With DFT-r2SCAN, we obtain for tetragonal La2Pt4Sn3Sb in P-4m2, no. 115 a unit cell volume of 228.9 Å³, a number of atoms in the cell of 10 and a volume per atom of 22.89 Å³. With DFT-PBEsol, we obtain for rhombohedral CsCrTe2 in R-3m, no. 166 a unit cell volume (hexagonal axes) of 372.3 Å³ and a number of atoms in the cell of 12.